PBEsol run on Al12W2NbTi in #47, neutral titanium on the aluminum site (TiAl) (site 4 of 6), supercell size: 32 atoms, reference: pure elements finished: E_f = 0.48 eV
r2SCAN+U run on FeCoNiF6 in #102 finished: highest spin moment in any atom-centred sphere = 3.47 Bohr magnetons, average spin splitting in the highest 1 eV of occupied states = 0.010 eV, avg. spin splitting (CBM to CBM + 1 eV) = 0.024 eV, ΔE (lowest non-altermagnetic order minus lowest altermagnetic order) = 3.4 meV per magnetic atom
SevenNet-0 (machine-learned potential) run on AlIr2Pt3 in #65 finished: lowest zone-centre optic mode frequency (negative when imaginary) = 22.36 cm^-1
r2SCAN run on CuLaTeS in #14 finished: bulk modulus B = 65 GPa
r2SCAN run on Co3FeYB in #191 finished: net magnetic moment μ = 0.00 μB/atom; vs lab value: saturation moment per atom = 0.717 μB
HSE06 run on WMgF6 in #148 finished: electronic contribution to the dielectric constant = 2.16, refractive index (RI) = 1.47, linear birefringence = 0.008, below-gap reflectance = 0.036, electronic contribution to the polarizability = 7.11 Å³ per formula unit
r2SCAN with HSE06 band edges run on ZrK2Si3O9 in #176, substitutional nitrogen impurity at the oxygen site (NO), Wyckoff site 6h, x = 0.48, y = 0.39, z = 0.25, growth conditions giving the lowest defect formation energy (remark: further charges may be stable) finished: E_f(q = 0, EF = E_VBM) = 2.20 eV, E_f(q = -1, EF = E_VBM) = 4.96 eV
r2SCAN run on indium(II) oxide in #139 finished: per cent change in a-axis length for a unit-cell volume change of 1 per cent = 0.34, linear strain along c (%) per 1% increase in volume = 0.32
r2SCAN+rVV10 run on Im-3m Mo(111) on P-3m1 HfSe2(0001) finished: minimum interfacial distance = 2.42 Å, interface dipole = -1.02 eV
HSE06 + spin-orbit coupling run on strontium metaborate in #14, electrons finished: Seebeck coefficient S at T = 600 K and doping concentration 1e+18 cm⁻³ = -606 uV/K, Seebeck coefficient S at T = 600 K and doping concentration 1e+19 cm⁻³ = -411 uV/K, Seebeck coefficient S at T = 600 K and doping concentration 1e+20 cm⁻³ = -235 uV/K, Seebeck coefficient S at T = 600 K and doping concentration 1e+21 cm⁻³ = -105 uV/K
PBEsol run on InCuMg5 in #123 finished: bulk modulus B = 48 GPa
r2SCAN shifted to the HSE06 gap run on SrMgBe2F8 in C2/m finished: direct absorption onset at α = 1 μm⁻¹ = 9.84 eV, calculated excess of the optical onset over the energy gap = 0.63 eV, direct absorption onset at α = 10 μm⁻¹ = 10.50 eV, α_dir(589 nm) = 0.00 per μm, ideal solar cell efficiency for a 0.5 μm thick absorber with direct absorption only = 0.0 %